Simulation summary

| Crystal | Symmetry | System | Functional | Remark | Result |
|---|---|---|---|---|---|
| 1T-TaSe2/1L SnSe2 junction | - | - | r²SCAN+rVV10 | - | unrelaxed work of separation 0.253 J/m²; spacing 3.391 Å; work function of the contact 4.829 eV |
| SbAsS3 | Pnma | - | r²SCAN + SOC | - | undoped conductivity over relaxation time (900 K) 0.0014 ×10¹⁸ per Ω m s |
| erbium chromium sulfide (Er2CrS4) | Pca2_1 | - | r²SCAN | 4f levels left out | energy above hull 24 meV/atom; density 5.89 g/cm³; net moment without 4f moments 0.00 μB per formula unit |
| α-aluminium oxide | - | Mo interstitial | r²SCAN with HSE06 band edges | - | unpaired electrons (charge -2) 0.00 |
| intermetallic LaAu5In | P4/nmm | - | r²SCAN | - | interband ε2 (0.5 eV) 65; interband ε2 (0.75 eV) 44; interband ε2 (1 eV) 35; interband ε2 (1.25 eV) 26; interband ε2 (1.5 eV) 24; interband ε2 (2 eV) 23 |
| interface between crystalline IrZn and a-Al2O3, with 4.5 O/nm² at the interface | - | - | r²SCAN | a learned potential made the glass | work function of the parted electrode 5.383 eV; unrelaxed work of separation 1.954 J/m² |
| Tm6CoBi2 | P-62m | - | r²SCAN+rVV10 | - | mean Bader basin volume (Tm) 20.3 Å³; mean Bader basin volume (Co) 31.1 Å³; mean Bader basin volume (Bi) 40.1 Å³ |
| Ca2Rh2Cu | Immm | - | r²SCAN | - | elastic constant (C11) 143 GPa; elastic constant (C12) 91.5 GPa; elastic constant (C13) 32.0 GPa; elastic constant (C22) 181 GPa; elastic constant (C23) 52.4 GPa; elastic constant (C33) 118 GPa |
| intermetallic Zr6GaBi | Pm-3 | - | r²SCAN | - | plasma frequency 3.47 eV; rms Fermi velocity 3.43 ×10⁵ m/s; resistivity times mean free path 14.7 ×10⁻¹⁶ Ω m²; spin polarisation of current 23 % |
| calcium lanthanum palladium oxide (CaLa2PdO6) | P2_1/c | - | r²SCAN | - | bulk modulus 147 GPa |
| calcium cobalt phosphide (CaCoP) | P2_13 | - | r²SCAN | - | states at the Fermi level per eV per atom of its element (Ca 3d) 0.12; states at the Fermi level per eV per atom of its element (Co 3d) 0.44; states at the Fermi level per eV per atom of its element (P 3p) 0.16 |
| intermetallic Ba14Rh3Ag6 | P3m1 | - | r²SCAN | - | nearest neighbours (Ba–Rh) 2.83 Å; nearest neighbours (Ba–Ag) 3.30 Å |